Computed values

compound; theory; work of separation [J/m²]; shortest distance across [Å]; interface dipole [eV]
hexagonal WSe2 (0001)/hexagonal Al5C3N (0001) interface; r²SCAN+rVV10; 0.54; 2.86; -0.13